Calculated properties

formula, space group, theory, result
Hg2SbBr, P3m1, GGA-PBE, volume of the unit cell (4 atoms) 130.9 Å³
In3Ga3PSb5, Pm, r²SCAN, conventional cell volume (Z = 1) 364.0 Å³
cubic Ba₂TlSbO₆, Fm3̄m, GGA-PBEsol, volume of the conventional unit cell (Z = 4) 591.6 Å³
MgPd2Zn, Fm-3m, PET-OMAD-S (machine-learned potential), cell volume 231.5 Å³; number of atoms in the cell 16; volume per atom 14.47 Å³
ScGaTe2H2, Pmm2, GGA-PBEsol, volume of the conventional unit cell (6 atoms) 105.5 Å³
ScRhPtSn, I-4m2, r²SCAN, conventional cell volume (8 atoms) 134.9 Å³
tetragonal YTiGe, P4/nmm, PET-OMat-S (machine-learned potential), unit cell volume 126.4 Å³; number of atoms in the cell 6
trigonal In₃TiSn₂N₂, P3m1, HSE, unit cell volume (8 atoms) 157.2 Å³